Compound & Symmetry & Method & Result \\
\hline
Sn$_5$Ag$_4$Ba$_2$ & Immm & r2SCAN & bare conduction-electron plasma energy E$_p$ 4.12 eV; lowest bare plasma energy over all polarisations 3.01 eV; lowest plasmon energy ħω_pl 10.95 eV; plasmonic FOM (−Re ε/Im ε) at 633 nm 0.37; solar-weighted absorptance of an optically thick sample 35 %; daylight transmittance of a 10 nm film 27 % \\
BiRh$_5$Mg$_6$ & Immm & r2SCAN & bare conduction-electron plasma energy E$_p$ 4.28 eV; lowest bare plasma energy over all polarisations 3.69 eV; lowest plasmon energy ħω_pl 14.92 eV; plasmonic FOM (−Re ε/Im ε) at 633 nm 0.63; solar-weighted absorptance of an optically thick sample 35 %; daylight transmittance of a 10 nm film 30 % \\
Pt$_6$RhRu$_2$ & C2/m & r2SCAN & bare conduction-electron plasma energy E$_p$ 6.04 eV; lowest bare plasma energy over all polarisations 5.57 eV; plasmonic FOM (−Re ε/Im ε) at 633 nm 1.1; solar-weighted absorptance of an optically thick sample 19 %; daylight transmittance of a 10 nm film 13 %; bandwidth of hyperbolic dispersion 0.00 eV \\
AgPd$_3$S & Pma2 & r2SCAN & bare conduction-electron plasma energy E$_p$ 3.26 eV; lowest bare plasma energy over all polarisations 2.86 eV; solar-weighted absorptance of an optically thick sample 50 %; daylight transmittance of a 10 nm film 37 %; bandwidth of hyperbolic dispersion 0.00 eV; avg. Im ε$_{inter}$ for λ from 800 to 2500 nm 23 \\